First-principles data

DFT-r2SCAN predicts that Fe2(BO3)(CO3) in R32, No. 155 has a total magnetic moment of 0.00 μB/formula unit.
DFT-r2SCAN gives Sc2PdCu2 intermetallic in I4/mmm, No. 139 a magnetic moment of 0.00 μB per formula unit.
AM05 gives VAlO3 in R-3 (remark: other calculations of this phase find no net moment) a M_tot per f.u. of 2.01 μ_B.
DFT-r2SCAN predicts that the lanthanum actinium neptunium nitride LaAcNpN4 in I4mm, No. 107 has a total magnetic moment of 0.00 μB per formula unit.
r2SCAN+rVV10 predicts that beta-FeSe in P4/nmm, No. 129 has a net moment of 0.00 μB/formula unit.
DFT-r2SCAN predicts that the gadolinium copper zinc phosphide GdCuZn2P3 in P6_3/mmc, No. 194 (remark: the magnetic order is undecided) has a net magnetic moment of 6.95 μB per formula unit.
LDA (VWN) predicts that ZrCo5 intermetallic in Cmmm, No. 65 (remark: another spin order may be lower) has a total spin moment of 5.15 μB/formula unit.
r2SCAN+rVV10 gives the thallium uranium plutonium telluride Tl4UPu3Te8 in R-3m, No. 166 a M_tot per f.u. of 0.00 μ_B.
DFT-HSE06 predicts that Co2Cu2Al in I4/mmm (remark: doubtful: the run may have ended in a false, metastable or unconverged electronic or spin state; another spin order may be lower) has a net magnetic moment of 3.07 μB per formula unit.
DFT-r2SCAN predicts that the molybdenum nitride Mo2N3 in Cm, No. 8 has a magnetic moment per formula unit of 0.00 μB.
DFT-PBE predicts that the cesium sodium vanadium oxide Cs2NaVO4 in Cmc2_1, No. 36 has a net moment of 0.00 μB/formula unit.
DFT-r2SCAN predicts that Fe3Ag3Ga2 intermetallic in Pmmm, No. 47 (remark: another spin order may be lower) has a net moment of 8.20 μB/formula unit.
WC gives L12 Mn3Ge in Pm-3m (remark: other calculations of this phase find no net moment) a net magnetic moment of 6.99 μB/formula unit.
DFT-PBEsol gives Co4Pd2Ni intermetallic in R3m, No. 160 (remark: another spin order may be lower) a magnetic moment of 8.16 μB per formula unit.
r2SCANh gives Li2Mg2Zr2Ir2Sn3 in P-3m1 a magnetic moment per formula unit of 0.00 μB.
DFT-PBE gives VMnCoGa intermetallic in F-43m, No. 216 a net magnetic moment of 0.00 μB per formula unit.
DFT-r2SCAN predicts that the niobium iron phosphide Nb5Fe4P4 in I4/m, No. 87 has a total spin moment of 0.00 μB per formula unit.
DFT-PBEsol predicts that CoRu3GeSi3 in R3, No. 146 (remark: another spin order may be lower) has a total magnetization of 0.74 μB per formula unit.
DFT-PBEsol gives cubic SrFeO3 a total spin moment of 3.36 μB/formula unit.
vdW-DF3-opt2 predicts that Fe2VSn in Fm-3m (remark: in its own antiferromagnetic order) has a net moment per formula unit of 0.00 μB.
LDA (VWN) predicts that TmPt3 in Pm-3m (remark: other calculations of this phase find no net moment) has a total magnetization of 1.83 μB per formula unit.
DFT-r2SCAN predicts that Cu3NbSe2S2 in Cmm2, No. 35 has a magnetic moment of 0.00 μB/formula unit.
DFT-r2SCAN predicts that the lithium copper aluminum oxide LiCuAl2O4 in P-3m1, No. 164 has a total magnetic moment of 0.00 μB/formula unit.
r2SCAN+U gives the cesium lithium plutonium bromide Cs3LiPu2Br9 in P-3m1, No. 164 a magnetic moment of 11.00 μB/formula unit.